First-principles data

crystal; space group; method; result
V5Au; Cmmm; SevenNet-l3i5 (machine-learned potential); conventional cell volume (Z = 2) 170.5 Å³
RbDy2Ag3Te5; Cmcm; r2SCAN; "conventional cell volume (44 atoms) 1358 Å³; volume per atom 30.86 Å³"
MgSe2; Pnnm; WC; conventional cell volume (6 atoms) 139.8 Å³
LiZn2AlSe4; I-4; HSE12+SOC; "conventional cell volume 365.9 Å³; number of formula units Z 2"
Sc2InAgSe4; P2/m; PET-MAD-S 1.6 (machine-learned potential); "conventional cell volume (8 atoms) 189.2 Å³; volume per atom 23.65 Å³"
Hf2N2Se; P63/mmc; r2SCAN; conventional cell volume (10 atoms) 149.3 Å³
Sc3HfCu2; P4/mmm; r2SCAN; conventional cell volume (Z = 1) 114.2 Å³
GeSi7; P-43m; HSE06; "conventional cell volume 163.5 Å³; number of formula units Z 1"
HfN; P63/mmc; PBEsol; "conventional cell volume 45.33 Å³; number of atoms in the cell 4"
Ga7N3As4; R3m; r2SCAN; conventional cell volume (hexagonal axes, Z = 3) 737.8 Å³
K2TeBr4I2; I4/m; SCAN; conventional cell volume (18 atoms) 659.6 Å³
PbBi; P4/mmm; LAK; "conventional cell volume 70.25 Å³; number of atoms in the cell 2"
Sc3Ir2In; P4/mmm; PET-OMAD-S (machine-learned potential); "conventional cell volume 108.8 Å³; number of formula units Z 1"
InSbSe3; Cmc21; PET-OMat-S+D3(BJ) (machine-learned potential); "conventional cell volume 524.5 Å³; number of atoms in the cell 20"
SiTeS; C2/m; r2SCAN; conventional cell volume (Z = 4) 394.0 Å³
Li2IrAl; F-43m; r2SCAN; conventional cell volume (Z = 4) 209.8 Å³
RuCu3; Pmmm; optB86b-vdW; conventional cell volume (4 atoms) 49.16 Å³
Ag2HgGeTe4; I-42m; BLYP+D3(BJ); "conventional cell volume (Z = 2) 519.4 Å³; volume per atom 32.46 Å³"
Y2IrNi; P21/m; r2SCAN; "conventional cell volume 166.6 Å³; number of formula units Z 2; volume per atom 20.83 Å³"
YSc4Ir5; P4/mmm; PBEsol; "conventional cell volume 168.1 Å³; number of atoms in the cell 10"
BaNiSi; Pnma; r2SCAN; "conventional cell volume 295.8 Å³; number of formula units Z 4"
SrMn2B6; Immm; r2SCAN; conventional cell volume (18 atoms) 173.3 Å³
LiTcO4; Cmcm; HSE06; "conventional cell volume 328.0 Å³; number of formula units Z 4"
Ag2HgSiSe4; I-42m; optPBE-vdW; conventional cell volume (16 atoms) 434.1 Å³